1. beta-BaZn2As2 (space group #139): HSE06 with spin–orbit coupling Seebeck coefficient S of the undoped material at 300 K -21 uV/K, Seebeck coefficient S of the undoped material at 600 K -49 uV/K, Seebeck coefficient S of the undoped material at 900 K -58 uV/K
2. lead(II,IV) oxide (space group #55): r2SCAN with spin–orbit coupling Seebeck coefficient S of the undoped material at 900 K -9 uV/K
3. In2AsP (space group #115): r2SCAN with spin–orbit coupling (remark: The undoped crystal's own electrons and holes change the coefficient by 10 μV/K or more up to 10¹⁸ per cm³ at 600 K and up to 10¹⁹ at 900 K, and the second set's often at heavier doping and lower temperature too. Those values hang on the gap, and on giving electrons and holes the same relaxation time. r2SCAN usually makes a gap too narrow. HSE06 gives these bands a gap of 0.81 eV) Seebeck coefficient Sa of the undoped material at 300 K -719 uV/K, Seebeck coefficient Sa of the undoped material at 600 K -336 uV/K, Seebeck coefficient Sa of the undoped material at 900 K -209 uV/K, Seebeck coefficient Sc of the undoped material at 300 K -723 uV/K, Seebeck coefficient Sc of the undoped material at 600 K -340 uV/K, Seebeck coefficient Sc of the undoped material at 900 K -212 uV/K
4. Au2SbS2 (space group #12): HSE06 with spin–orbit coupling Seebeck coefficient S of the undoped material at 600 K -690 uV/K, Seebeck coefficient S of the undoped material at 900 K -502 uV/K
5. CaSc2Te4 (space group #10): HSE06 with spin–orbit coupling thermoelectric power of the undoped crystal along its least conducting principal axis at 300 K 106 uV/K, thermoelectric power of the undoped crystal along its least conducting principal axis at 600 K -33 uV/K, thermoelectric power of the undoped crystal along its least conducting principal axis at 900 K -78 uV/K
6. ZnIn2SnAs4 (space group #121): r2SCAN with spin–orbit coupling (remark: The undoped crystal's own electrons and holes change the coefficient by 10 μV/K or more up to 10¹⁸ per cm³ at 300 K, up to 10¹⁹ at 600 K and up to 10¹⁹ at 900 K, and the second set's often at heavier doping and lower temperature too. Those values, of which some even have their sign reversed, hang on the gap, and on giving electrons and holes the same relaxation time. r2SCAN usually makes a gap too narrow. HSE06 gives these bands a gap of 0.49 eV) Seebeck coefficient S of the undoped material at 300 K -193 uV/K, Seebeck coefficient S of the undoped material at 600 K -113 uV/K, Seebeck coefficient S of the undoped material at 900 K -86 uV/K
7. ZrTi2Ni4As4 (space group #6): r2SCAN with spin–orbit coupling (remark: The undoped crystal's own electrons and holes change the coefficient by 10 μV/K or more up to 10²¹ per cm³ at 300 K, up to 10²¹ at 600 K and up to 10²¹ at 900 K, and the second set's often at heavier doping and lower temperature too. Those values, of which some even have their sign reversed, hang on the overlap, and on giving electrons and holes the same relaxation time. r2SCAN can close a real gap. HSE06 gives these bands no gap) thermoelectric power of the undoped crystal along its least conducting principal axis at 300 K -22 uV/K, thermoelectric power of the undoped crystal along its least conducting principal axis at 600 K -34 uV/K, thermoelectric power of the undoped crystal along its least conducting principal axis at 900 K -40 uV/K
8. BaAu2SnS4 (space group #23): r2SCAN with spin–orbit coupling (remark: The undoped crystal's own electrons and holes change the coefficient by 10 μV/K or more up to 10¹⁸ per cm³ at 900 K, and the second set's often at heavier doping and lower temperature too. Those values hang on the gap, and on giving electrons and holes the same relaxation time. r2SCAN usually makes a gap too narrow. HSE06 gives these bands a gap of 1.46 eV) Seebeck coefficient S of the undoped material at 600 K -133 uV/K, Seebeck coefficient S of the undoped material at 900 K -31 uV/K
9. hexagonal zinc telluride (space group #186): r2SCAN with spin–orbit coupling Seebeck coefficient Sa of the undoped material at 900 K -557 uV/K, Seebeck coefficient Sc of the undoped material at 900 K -521 uV/K
10. YTa3N6 (space group #11): r2SCAN with spin–orbit coupling (remark: The undoped crystal's own electrons and holes change the coefficient by 10 μV/K or more up to 10¹⁹ per cm³ at 900 K, and the second set's often at heavier doping and lower temperature too. Those values hang on the gap, and on giving electrons and holes the same relaxation time. r2SCAN usually makes a gap too narrow. HSE06 gives these bands a gap of 1.29 eV) Seebeck coefficient S of the undoped material at 600 K -134 uV/K, Seebeck coefficient S of the undoped material at 900 K -124 uV/K
11. Ag2CdSnTe3S (space group Cm): HSE06 with spin–orbit coupling thermoelectric power of the undoped crystal along its least conducting principal axis at 300 K -876 uV/K, thermoelectric power of the undoped crystal along its least conducting principal axis at 600 K -493 uV/K, thermoelectric power of the undoped crystal along its least conducting principal axis at 900 K -356 uV/K
12. Na5GaGe2 (space group P21/m): HSE06 with spin–orbit coupling undoped Seebeck coefficient along the best-conducting direction at 300 K -377 uV/K, undoped Seebeck coefficient along the best-conducting direction at 600 K -292 uV/K, undoped Seebeck coefficient along the best-conducting direction at 900 K -234 uV/K, Seebeck coefficient S of the undoped material at 300 K along the axis of second-highest conductivity -536 uV/K, Seebeck coefficient S of the undoped material at 600 K along the axis of second-highest conductivity -230 uV/K, Seebeck coefficient S of the undoped material at 900 K along the axis of second-highest conductivity -176 uV/K
13. CaAl2Te4 (space group #125): HSE06 with spin–orbit coupling Seebeck coefficient Sa of the undoped material at 900 K -452 uV/K, Seebeck coefficient Sc of the undoped material at 900 K -485 uV/K
14. CuInMo2O8 (space group C2/c): HSE06 with spin–orbit coupling Seebeck coefficient S of the undoped material at 600 K -329 uV/K, Seebeck coefficient S of the undoped material at 900 K -253 uV/K
15. Sr2Zn2O2TeSe (space group #156): HSE06 with spin–orbit coupling Seebeck coefficient Sa of the undoped material at 900 K -182 uV/K, Seebeck coefficient Sc of the undoped material at 900 K -1023 uV/K
16. BiGeTe3 (space group #162): HSE06 with spin–orbit coupling Seebeck coefficient Sa of the undoped material at 300 K -160 uV/K, Seebeck coefficient Sa of the undoped material at 600 K -129 uV/K, Seebeck coefficient Sa of the undoped material at 900 K -99 uV/K, Seebeck coefficient Sc of the undoped material at 300 K 78 uV/K, Seebeck coefficient Sc of the undoped material at 600 K 110 uV/K, Seebeck coefficient Sc of the undoped material at 900 K 96 uV/K